Simulation summary

| Compound | Symmetry | Functional | Result |
|---|---|---|---|
| ZnGePAs | I2₁2₁2₁ | PBEsol | volume of the unit cell 337.0 Å³; number of formula units Z 4 |
| InGaBiSb | R3m | r2SCAN+rVV10 | cell volume (hexagonal axes) 396.6 Å³; number of formula units Z 3 |
| ZrNbPd12Sb2 | I4/mmm | PET-OMat-S (machine-learned potential) | cell volume V (32 atoms) 523.7 Å³ |
| ZrN | Immm | PBEsol | unit cell volume 47.23 Å³; number of formula units Z 2; volume per atom 11.81 Å³ |
| LaGaO₃ | Pm-3m | PBEsol | unit cell volume (5 atoms) 57.61 Å³ |
| Ga5PN2Sb2 | R3m | r²SCAN | unit-cell volume (hexagonal axes) 588.8 Å³; number of formula units Z 3 |
| TaPd₂Au | I4/mmm | PET-OMat-S (machine-learned potential) | cell volume V 129.2 Å³; number of atoms in the cell 8 |
| Mo₅P₃ | P2₁/m | r2SCAN+rVV10 | unit cell volume (32 atoms) 458.2 Å³ |